DFT results

Ca1 Mg1 N4 Zn4 (P-3m1, No. 164); HSE06; volume of the unit cell (Z = 1) 116.1 Å³
Ni2 Ru1 Y6 (Immm, No. 71); r2SCAN; volume of the unit cell 854.6 Å³; number of atoms in the cell 36
wurtzite ZnSe (P63mc); PBE+D3(BJ); volume of the unit cell (4 atoms) 91.55 Å³
Se1 Te2 (P6_3mc, No. 186); r²SCAN+D3(BJ); volume of the unit cell 181.9 Å³; number of formula units Z 2
Ga2 Ti1 (Cmmm, No. 65); SevenNet-0 (machine-learned potential); volume of the unit cell 190.3 Å³; number of formula units Z 4; volume per atom 15.86 Å³
silicon(IV) oxide (I4/mmm, No. 139); rigid-ion Morse (force field); volume of the unit cell (24 atoms) 423.6 Å³
Co1 Cu2 Ni3 (P-3m1, No. 164); r2SCAN; volume of the unit cell (Z = 2) 130.7 Å³
copper germanium telluride (Imm2, No. 44); PET-MAD-S 1.6 (machine-learned potential); volume of the unit cell 322.5 Å³; number of formula units Z 2
WCuAl2 (P4/mmm); LDA; volume of the unit cell 54.14 Å³; number of formula units Z 1
Au1 Br1 F1 (Ibam, No. 72); rev-vdW-DF2; volume of the unit cell (Z = 8) 535.0 Å³
Cd1 K1 Sb1 (P4/nmm, No. 129); PBEsol; volume of the unit cell 186.9 Å³; number of atoms in the cell 6; volume per atom 31.15 Å³
Ag2SnAsSe4 (P1); PET-OMAD-S (machine-learned potential); volume of the unit cell (8 atoms) 173.4 Å³; volume per atom 21.67 Å³
Ce4 Cl4 Se3 Te1 (I4mm, No. 107); PBEsol; volume of the unit cell 577.2 Å³; number of atoms in the cell 24; volume per atom 24.05 Å³
ordered Zr0.5Ti0.5N (Pmmn, No. 59); LDA; volume of the unit cell (8 atoms) 82.82 Å³
Ni2 Pd1 Pt1 (R3m, No. 160); LDA; volume of the unit cell (hexagonal axes, Z = 3) 150.2 Å³
Cs2NaSbBr6 (Fm-3m); r2SCAN; volume of the unit cell (40 atoms) 1470 Å³
Ir1 La3 (Pnma, No. 62); r²SCAN+D3(BJ); volume of the unit cell 489.8 Å³; number of formula units Z 4
Ga1 La2 Rh1 (P2_1/m, No. 11); PBEsol; volume of the unit cell (8 atoms) 199.1 Å³; volume per atom 24.89 Å³
C2 Hf1 Ta1 (P4/mmm, No. 123); r2SCAN; volume of the unit cell 46.83 Å³; number of formula units Z 1
A-type lanthanum sesquioxide; r2SCAN; volume of the unit cell 82.15 Å³; number of atoms in the cell 5
Cd2 Hg1 Mg3 Se6 (P3m1, No. 156); BLYP; volume of the unit cell (Z = 1) 359.7 Å³; volume per atom 29.98 Å³
In2 Ni1 Pd1 Sr2 (Pmn2_1, No. 31); PBEsol; volume of the unit cell (Z = 2) 280.1 Å³; volume per atom 23.34 Å³
tetragonal zircon bismuth vanadium tetraoxide (I4_1/amd, No. 141); HSE06; volume of the unit cell 343.1 Å³; number of atoms in the cell 24; volume per atom 14.30 Å³
Ti3C2Si MAX phase; PBEsol; volume of the unit cell 140.8 Å³; number of formula units Z 2